Calculated properties

- MnGeTe3 in P-31m: r2SCAN unit cell volume (Z = 2) 302.2 Å³, volume per atom 30.22 Å³
- ZrSnS2Se2 in Pm: PBE+D3(BJ) cell volume V (6 atoms) 143.4 Å³
- Na₆ZnSn₂ in C2/m: PET-MAD-S 1.6 (machine-learned potential) conventional cell volume (Z = 2) 496.6 Å³, volume per atom 27.59 Å³
- NaZnAsS₄ in I4̄: r2SCAN+rVV10 conventional cell volume (14 atoms) 339.8 Å³, volume per atom 24.27 Å³
- ordered In₀.₂Ga₀.₈P in I4̄m2: vdW-DF-cx volume of the unit cell 424.7 Å³, number of atoms in the cell 20
- CsRb₂PdF₅ in P4/mbm: r2SCAN unit-cell volume 364.9 Å³, number of atoms in the cell 18
- PdNi3Ag2Sn2 in Pm: SevenNet-l3i5 (machine-learned potential) cell volume (8 atoms) 125.0 Å³
- FeIrCuZn in F-43m: r2SCAN unit cell volume 208.6 Å³, number of atoms in the cell 16, volume per atom 13.04 Å³
- Y₃Co₂Sn₄ in P6̄: PBEsol unit cell volume (Z = 1) 188.1 Å³
- DyAgSn in P6₃mc: r2SCAN cell volume V (6 atoms) 141.4 Å³
- InAlPAs in R3m: r2SCAN volume of the conventional unit cell (hexagonal axes) 290.8 Å³, number of atoms in the cell 12
- CuNi₂AgAl₄ in P4/mmm: PET-OMat-S (machine-learned potential) unit cell volume 106.5 Å³, number of formula units Z 1, volume per atom 13.32 Å³
- Ba₂SmInSe₅ in Cmc2₁: vdW-DF-cx volume of the conventional unit cell (Z = 4) 1059 Å³, volume per atom 29.41 Å³
- Tl₂MoCl₆ in I4/mmm: r2SCAN cell volume 487.1 Å³, number of formula units Z 2, volume per atom 27.06 Å³
- MoPt2-type CrNi₂ in Immm: HISS unit-cell volume (Z = 2) 61.82 Å³, volume per atom 10.30 Å³
- MoRu2IrAl2 in I4mm: HSE06 unit-cell volume (24 atoms) 324.9 Å³